Computed values

RbF(100)/AlInP2(112) [zincblende (110)], coincidence cell 3 by r2SCAN+rVV10 → work of separation (WoS) 0.342 J/m2, shortest nearest-neighbour distance across the interface 2.12 angstrom, interfacial dipole energy -1.65 eV
BiZn2VO6 [No. 2] by DFT-r2SCAN → CBM effective mass 4.20 m_0
TiPd3 [No. 139], neutral Pd vacancy (site 1 of 2), 32 atoms/cell by HSEsol → DOS within ~0.4 eV of EF 0.373 states/eV per atom
YPd2Bi [Pmmn] by DFT-HSE06 → calculated SOC-corrected band gap 0.00 eV
CdGa4Sb4Se [R3m] by HSE06 + spin-orbit coupling → intrinsic a-axis thermopower at room temperature -327 μV K⁻¹, intrinsic a-axis thermopower at 600 K -225 μV K⁻¹, intrinsic a-axis thermopower at 900 K -205 μV K⁻¹, intrinsic Seebeck coefficient along the c axis at room temperature -1071 μV K⁻¹, intrinsic Seebeck coefficient along the c axis at 600 K -570 μV K⁻¹, intrinsic Seebeck coefficient along the c axis at 900 K -430 μV K⁻¹
MnTcO4Br [C2/m] by r2SCAN+U → mean atomic volume 19.5 Å³ per atom
La6Te4SO [C2/m], at 8 GPa by PET-MAD-S 1.6 (machine-learned potential) → lowest zone-centre optic mode frequency (negative when imaginary) 49.93 cm-1
HfNb3B4 [No. 25] by DFT-r2SCAN → mean atomic volume 11.8 Å³ per atom
BiGaO3 [No. 161], conduction electrons by r2SCAN + spin-orbit coupling → thermopower at room temperature for a doping level of 1e+18 cm⁻³ -548 μV K⁻¹, thermopower at room temperature for a doping level of 1e+19 cm⁻³ -351 μV K⁻¹, thermopower at room temperature for a doping level of 1e+20 cm⁻³ -166 μV K⁻¹, thermopower at room temperature for a doping level of 1e+21 cm⁻³ -47 μV K⁻¹
LaBiO3 [No. 15] by DFT-r2SCAN → electron density-of-states effective mass 1.1 m_0, CB effective density of states at room temperature 3.1e+19 cm⁻³, splitting between the lowest and second-lowest conduction bands 0.54 eV, hole eff. mass 5.8 m_0, mh* (DOS) 13 m_0, 300 K effective density of valence-band states NV 1.2e+21 cm⁻³
La4Te3S4 [No. 12], holes by HSE06 + spin-orbit coupling → thermopower at 600 K for a doping level of 1e+18 cm⁻³ 687 μV K⁻¹, thermopower at 600 K for a doping level of 1e+19 cm⁻³ 488 μV K⁻¹, thermopower at 600 K for a doping level of 1e+20 cm⁻³ 290 μV K⁻¹, thermopower at 600 K for a doping level of 1e+21 cm⁻³ 96 μV K⁻¹
CoFeS4 [No. 14] by DFT-r2SCAN → Drude plasma frequency 1.14 eV, Fermi velocity vF (rms) 1.55 ×10⁵ m/s, resistivity–mean free path product (ρλ) 69.2 ×10⁻¹⁶ Ω m², minimum unscreened plasma frequency 0.86 eV, maximum Drude plasma frequency 1.47 eV, resistivity scaling figure of merit ρλ for the best axis 44.4 ×10⁻¹⁶ Ω m²
LaCuO3 [No. 57], calculated at 300 K by DFT-r2SCAN → lattice contribution to the thermal conductivity parallel to a 8.4 W m⁻¹ K⁻¹, κL along b 7.5 W m⁻¹ K⁻¹, phonon thermal conductivity parallel to c 12 W m⁻¹ K⁻¹
MnZn6 [No. 166] by DFT-r2SCAN → logarithmic derivative of the magnetic moment with respect to volume 0.56, K 85.9 GPa
Rb2IrAgH6 [No. 164] by DFT-HSE06 → calculated minimum direct band gap 4.01 eV, calculated SOC-corrected band gap 3.95 eV, calculated minimum direct band gap with spin-orbit coupling 3.99 eV
CaLaFeWO6 [P1] by r2SCAN+U and HSE06 (remark: signs depend on the cell's orientation) → piezoelectric strain coefficient d11 0.9 pC/N, piezoelectric strain coefficient d12 -1.5 pC/N, piezoelectric strain coefficient d13 -0.4 pC/N, piezoelectric strain coefficient d14 -1.8 pC/N, piezoelectric strain coefficient d15 1.6 pC/N, piezoelectric strain coefficient d16 -0.6 pC/N
MnRh4In3 [No. 123] by DFT-r2SCAN → C11 290 GPa, C12 94.7 GPa, C13 134 GPa, C33 253 GPa, C44 97.8 GPa, C66 57.0 GPa
GaAl3P3As [No. 156] by GFN1-xTB (tight binding) → mean atomic volume 21.7 Å³ per atom
Zr [No. 166] by DFT-r2SCAN → reflectance at 450 nm 59 %, reflectance at 550 nm 59 %, reflectance at 633 nm 60 %, reflectance at 650 nm 60 %
SrLaSn2 [No. 123] by DFT-r2SCAN → imaginary dielectric function ε2 (interband only) at 0.5 eV 18, imaginary dielectric function ε2 (interband only) at 0.75 eV 12, imaginary dielectric function ε2 (interband only) at 1 eV 18, imaginary dielectric function ε2 (interband only) at 1.25 eV 20, imaginary dielectric function ε2 (interband only) at 1.5 eV 21, imaginary dielectric function ε2 (interband only) at 2 eV 16
InTe2Se [No. 11], holes by r2SCAN + spin-orbit coupling (remark: The undoped crystal's own electrons and holes change the coefficient by 10 μV/K or more up to 10²¹ per cm³ at 300 K, up to 10²¹ at 600 K and up to 10²¹ at 900 K, and the second set's often at heavier doping and lower temperature too. Those values, of which some even have their sign reversed, hang on the overlap, and on giving electrons and holes the same relaxation time. r2SCAN can close a real gap) → thermopower at room temperature for a doping level of 1e+18 cm⁻³ 0 μV K⁻¹, thermopower at room temperature for a doping level of 1e+19 cm⁻³ 0 μV K⁻¹, thermopower at room temperature for a doping level of 1e+21 cm⁻³ -1 μV K⁻¹
K2CdSbH(100) surface [No. 11], thickness t = 14.1 Å by DFT (LDA) → calculated minimum vertical band gap 1.026 eV
CuGe2P3 [No. 9] by DFT-r2SCAN → heat of formation -0.14 eV atom⁻¹
Nb2RuAl3 [No. 194] by DFT-r2SCAN → shear modulus (VRH average) 99.83 GPa, Hill Young's modulus EH 252.5 GPa, stiffness matrix element C11 299.6 GPa, stiffness matrix element C12 102.8 GPa, stiffness matrix element C13 128.6 GPa, stiffness matrix element C33 291.6 GPa